r2SCAN meta-GGA predicts that Mn2Fe2NiBi4 (space group C2/m) has a unit cell volume of 382.5 Å³, a number of formula units Z of 2 and a volume per atom of 21.25 Å³.

HSE06 hybrid DFT gives LaPt₂Al₂ (space group P4/mmm, tetragonal) a unit-cell volume of 98.73 Å³ and a number of formula units Z of 1.

DFT-LDA gives VSi (space group P213) a cell volume V of 101.6 Å³ and a number of formula units Z of 4.

r2SCAN meta-GGA gives K4Ga2O3(O2)2 (space group P-1) a volume of the conventional unit cell (Z = 2) of 411.6 Å³.

PET-OMat-S (machine-learned potential) gives NbRu2In (space group Fm-3m) a volume of the unit cell (16 atoms) of 260.8 Å³.

PBE+D3 gives 2H-SnS₂ a unit cell volume (3 atoms) of 67.68 Å³ and a volume per atom of 22.56 Å³.

r²SCAN+rVV10 gives RbK₃Ag₂As₂ (space group Pm, monoclinic) a unit cell volume of 238.2 Å³ and a number of formula units Z of 1.

OFR2 predicts that Zr3C2N (space group Immm) has a volume of the unit cell of 151.2 Å³ and a number of formula units Z of 2.

r2SCAN meta-GGA predicts that Ca₂PtAs₂ (space group C2/m, monoclinic) has a conventional cell volume (Z = 4) of 450.2 Å³.

r²SCAN+rVV10 gives Sn₅Sb₂Te₈ (space group P-3m1, trigonal) a volume of the unit cell of 484.1 Å³ and a number of atoms in the cell of 15.

r2SCAN meta-GGA predicts that Al3NiPt4 (space group I4/mmm) has a unit cell volume of 222.3 Å³ and a number of formula units Z of 2.

DFT (PBE) predicts that Heusler Ni2MnGe (space group Fm-3m) has a volume of the conventional unit cell (16 atoms) of 195.8 Å³.

r2SCAN meta-GGA predicts that Ca₈RhBi₂ (space group C2/m, monoclinic) has a unit cell volume (22 atoms) of 710.2 Å³ and a volume per atom of 32.28 Å³.

r2SCAN meta-GGA gives FeNi₄ (space group Immm, orthorhombic) a volume of the unit cell (10 atoms) of 107.7 Å³.

PET-OMat-S (machine-learned potential) predicts that Ga₄PAsSb₂ (space group I-42m, tetragonal) has a unit cell volume of 831.4 Å³ and a number of formula units Z of 4.

WC gives Zn4SbPN6 (space group Cm) a volume of the conventional unit cell of 282.3 Å³ and a number of formula units Z of 2.